Simulation summary

r2SCAN with the coupling to phonons gives D019 Ti3In in P63/mmc a Sommerfeld coefficient γ in r2SCAN, with any correction for spin-orbit coupling of 7.98 mJ/(mol K²).
MACE-MPA-0 (machine-learned potential) predicts that MoPt$_{3}$ in Pm$\bar{3}$m, No. 221 has a longitudinal speed of sound in a polycrystal of 4.733 km/s, a transverse speed of sound in a polycrystal of 2.325 km/s and an elastic Debye temperature of 310.4 K.
r²SCAN predicts that ZrPtSi in Pnma, No. 62 has a bulk modulus of 196 GPa.
PET-OMAD-S (machine-learned potential) gives ZrNb$_{2}$Al in P4/mmm, No. 123 an elastic constant C44 of 51.40 GPa, a Poisson's ratio (Hill average) of 0.312, a longitudinal speed of sound in a polycrystal of 5.181 km/s, a transverse speed of sound in a polycrystal of 2.707 km/s and an elastic Debye temperature of 342.0 K.